First-principles data

[WC] C15 ScAl2: volume of the conventional unit cell = 428.7 Å³, number of atoms in the cell = 24
[DFT (r2SCAN)] rhombohedral V3Mn3Si2 (R3m): volume of the conventional unit cell (hexagonal axes, Z = 3) = 283.0 Å³, volume per atom = 11.79 Å³